DFT results

Within PET-OMAD-S (machine-learned potential), MgScPtAg [F-43m, #216] is found to have a formation enthalpy of -0.70 eV/atom.
Within MACE-MPA-0 (machine-learned potential), Ag<sub>4</sub>OSe [P4mm, #99] is found to have a formation enthalpy of -0.08 eV/atom.
Within r²SCAN, silver aluminum diselenide (AgAlSe<sub>2</sub>) [P4<sub>2</sub>/m, #84] is found to have a formation enthalpy of -0.67 eV/atom.
B<sub>2</sub>AsP [I-42d, #122] was studied in r²SCAN, where its formation enthalpy equals -0.29 eV/atom.
ScRuSi [Pnma, #62] was studied in r²SCAN, where its formation enthalpy equals -0.94 eV/atom.
Within r2SCAN+rVV10, Cu<sub>2</sub>MgSiSe<sub>2</sub>S<sub>2</sub> [C2, #5] is found to have a formation enthalpy of -0.73 eV/atom.
Within r²SCAN, TlInSeI6 [I-4] is found to have a formation enthalpy of -0.42 eV/atom.
Ba<sub>3</sub>Pt<sub>2</sub>Zn<sub>2</sub> [Immm, #71] was studied in r²SCAN, where its formation enthalpy equals -0.63 eV/atom.